CuCmO2 [R-3m], temperature: 300, grain: 50; DFT-HSE06; relative weight of the four-phonon channel in the scattering of phonons that carry heat, from HSE06-based Boltzmann transport at 300 K 14.9 %; mean free path above which phonons carry half of the heat at 300 K (Boltzmann transport, HSE06) 176.9 nm; κL/κL,bulk for a grain size of 50 nm (HSE06, 300 K) 34 %